Calculated properties

Within HSE06, ZrWMo₂O₈ in Cmc2₁ is found to have a magnetic moment of 0.00 μB/formula unit.
Within PBE+U, Li₄MnTeO₆ in C2 is found to have a magnetic moment of 0.00 μB/formula unit.
CaMgCd2Te4 in Pmn21 was studied in HSE06, where its magnetic moment equals 0.00 μB/formula unit.
Within r2SCAN, KNa₃S₄ in Pmm2 is found to have a magnetic moment of 0.00 μB/formula unit.
Mg3Cd in P63/mmc was studied in r2SCAN, where its magnetic moment equals 0.00 μB/formula unit.
NaBa₄Ga₂B₈O₁₈Br₃ in P4₂nm was studied in r2SCAN, where its magnetic moment equals 0.00 μB/formula unit.
Sr(OH)₂ (strontium dihydroxide) in Pnma was studied in r2SCAN, where its magnetic moment equals 0.00 μB/formula unit.
Within rev-vdW-DF2, VSn2S5Se in P3m1 (remark: another spin order may be lower) is found to have a magnetic moment of 1.03 μB/formula unit.
Ni₅Be₄Si₂ in Immm was studied in LDA, where its magnetic moment equals 0.00 μB/formula unit.
CaCoSb in Pmc2₁ was studied in PBE, where its magnetic moment equals 0.00 μB/formula unit.
RuCoNi₂ in Imm2 was studied in MVS (remark: another spin order may be lower), where its magnetic moment equals 4.26 μB/formula unit.
Ti₃Mo₃Ge₂ in R32 was studied in r²SCAN+rVV10, where its magnetic moment equals 1.00 μB/formula unit.
Sr₂₃PtNb₄O₃₂ in Pm was studied in r2SCAN, where its magnetic moment equals 2.00 μB/formula unit.
Within r2SCAN, LiCaCrF6 in P-31c is found to have a magnetic moment of 3.00 μB/formula unit.
Within PBEsol, Co₆PdFe in Pmm2 (remark: another spin order may be lower) is found to have a magnetic moment of 12.63 μB/formula unit.
Ca₂HgTh₃N₄ in R3̄m was studied in r2SCAN, where its magnetic moment equals 0.00 μB/formula unit.
Within r2SCAN, Heusler Co2TiAl in Fm-3m is found to have a magnetic moment of 0.00 μB/formula unit.
RbBO2 in Pnma was studied in r²SCAN+rVV10, where its magnetic moment equals 0.00 μB/formula unit.
Within r²SCAN+rVV10, Mn₄H₇ in P6₃/mmc is found to have a magnetic moment of 0.00 μB/formula unit.
Mn2Ge in P63/mmc was studied in r2SCAN, where its magnetic moment equals 0.00 μB/formula unit.
IrRuPt₂O₈ in Immm was studied in HSE06 (remark: doubtful: the cells may be in different spin or electronic states, so their differences needn't come from the stated change; another spin order may be lower), where its magnetic moment equals 1.00 μB/formula unit.
InRhVO₆ in P1̄ was studied in r2SCAN (remark: the magnetic order is undecided), where its magnetic moment equals 0.86 μB/formula unit.
Within vdW-DF-cx, Fe5In in Cmmm (remark: another spin order may be lower) is found to have a magnetic moment of 11.67 μB/formula unit.
Within r2SCAN, Li₄CaGa₂ in P4₂/mnm is found to have a magnetic moment of 0.00 μB/formula unit.